We ran r²SCAN+rVV10 on K2GeAs2 [Ibam] and found that its r.m.s. amplitude of vibration of arsenic parallel to the a axis at 298 K is 0.143 Å, its rms displacement of As along the b axis at 298 K is 0.137 Å and its rms displacement of As along c at 298 K is 0.121 Å.
We ran r²SCAN+rVV10 on WMoTe2Se2 [P-6m2] and found that its rms displacement of W along c at 298 K is 0.069 Å, its r.m.s. amplitude of thermal vibration of W transverse to the c-axis at T = 298 K is 0.069 Å, its rms displacement of Mo along c at 298 K is 0.065 Å, its r.m.s. amplitude of thermal vibration of Mo transverse to the c-axis at T = 298 K is 0.074 Å, its rms displacement of Te along c at 298 K is 0.074 Å and its r.m.s. amplitude of thermal vibration of Te transverse to the c-axis at T = 298 K is 0.077 Å.
When RuMgO4 [P2/c] is calculated with r2SCAN meta-GGA, the r.m.s. amplitude of vibration of magnesium parallel to the a axis at 298 K is 0.077 Å, the rms displacement of Mg along the b axis at 298 K is 0.080 Å, the rms displacement of Mg along c at 298 K is 0.072 Å, the r.m.s. amplitude of vibration of ruthenium parallel to the a axis at 298 K is 0.063 Å, the rms displacement of Ru along the b axis at 298 K is 0.057 Å and the rms displacement of Ru along c at 298 K is 0.054 Å.
We ran r2SCAN meta-GGA on Al2GaScO6 [C2/c] and found that its r.m.s. amplitude of vibration of aluminum parallel to the a axis at 298 K is 0.061 Å, its rms displacement of Al along the b axis at 298 K is 0.065 Å, its rms displacement of Al along c at 298 K is 0.059 Å, its r.m.s. amplitude of vibration of oxygen parallel to the a axis at 298 K is 0.073 Å, its rms displacement of O along the b axis at 298 K is 0.073 Å and its rms displacement of O along c at 298 K is 0.067 Å.
We ran r²SCAN+U on CoSbAsO6 [P-31c] and found that its rms displacement of O along c at 298 K is 0.074 Å and its r.m.s. amplitude of thermal vibration of O transverse to the c-axis at T = 298 K is 0.069 Å.
When HgCsAsS3 [P21/c] is calculated with r²SCAN+rVV10, the r.m.s. amplitude of vibration of arsenic parallel to the a axis at 298 K is 0.127 Å, the rms displacement of As along the b axis at 298 K is 0.135 Å, the rms displacement of As along c at 298 K is 0.134 Å, the r.m.s. amplitude of vibration of sulfur parallel to the a axis at 298 K is 0.146 Å, the rms displacement of S along the b axis at 298 K is 0.151 Å and the rms displacement of S along c at 298 K is 0.140 Å.
When PtFe2Ba3O9 [P63mc] is calculated with r²SCAN+U, the rms displacement of Ba along c at 298 K is 0.083 Å, the r.m.s. amplitude of thermal vibration of Ba transverse to the c-axis at T = 298 K is 0.075 Å, the rms displacement of Fe along c at 298 K is 0.063 Å, the r.m.s. amplitude of thermal vibration of Fe transverse to the c-axis at T = 298 K is 0.064 Å, the rms displacement of Pt along c at 298 K is 0.053 Å and the r.m.s. amplitude of thermal vibration of Pt transverse to the c-axis at T = 298 K is 0.055 Å.
When NaLa(CO3)2 [Pmc21] is calculated with r2SCAN meta-GGA, the r.m.s. amplitude of vibration of carbon parallel to the a axis at 298 K is 0.085 Å, the rms displacement of C along the b axis at 298 K is 0.086 Å, the rms displacement of C along c at 298 K is 0.088 Å, the r.m.s. amplitude of vibration of oxygen parallel to the a axis at 298 K is 0.100 Å, the rms displacement of O along the b axis at 298 K is 0.102 Å and the rms displacement of O along c at 298 K is 0.124 Å.
When CeCs2Br4Cl2 [C2/m] is calculated with r²SCAN+rVV10, the r.m.s. amplitude of vibration of bromine parallel to the a axis at 298 K is 0.189 Å, the rms displacement of Br along the b axis at 298 K is 0.162 Å, the rms displacement of Br along c at 298 K is 0.181 Å, the r.m.s. amplitude of vibration of chlorine parallel to the a axis at 298 K is 0.163 Å, the rms displacement of Cl along the b axis at 298 K is 0.227 Å and the rms displacement of Cl along c at 298 K is 0.192 Å.
We ran r2SCAN meta-GGA on CaLiN [Pnma] and found that its r.m.s. amplitude of vibration of lithium parallel to the a axis at 298 K is 0.119 Å, its rms displacement of Li along the b axis at 298 K is 0.098 Å, its rms displacement of Li along c at 298 K is 0.105 Å, its r.m.s. amplitude of vibration of calcium parallel to the a axis at 298 K is 0.078 Å, its rms displacement of Ca along the b axis at 298 K is 0.082 Å and its rms displacement of Ca along c at 298 K is 0.082 Å.
We ran r2SCAN meta-GGA on Sc2Ag2GeO6 [C2/m] and found that its r.m.s. amplitude of vibration of germanium parallel to the a axis at 298 K is 0.062 Å, its rms displacement of Ge along the b axis at 298 K is 0.063 Å, its rms displacement of Ge along c at 298 K is 0.085 Å, its r.m.s. amplitude of vibration of oxygen parallel to the a axis at 298 K is 0.080 Å, its rms displacement of O along the b axis at 298 K is 0.079 Å and its rms displacement of O along c at 298 K is 0.092 Å.